First-principles data

r2SCAN+rVV10 predicts that PdNd₂Te₃ (space group Pnma) has a unit cell volume of 673.9 Å³ and a number of formula units Z of 4.
DFT (PBEsol) predicts that Cd₃MgS₃Se (space group P3m1) has a cell volume V of 200.1 Å³ and a number of formula units Z of 1.